Crystal  Space group  Theory  Unit cell volume (3 atoms) [Å³]
ScTe2  P-3m1  r2SCAN+rVV10  90.63